NaSrSb (#194) by DFT (r2SCAN) → total spin moment 0.00 μB/formula unit
Au7Mn2 (P-31m) by LDA (VWN) (remark: not the ground state) → total spin moment 8.29 μB/formula unit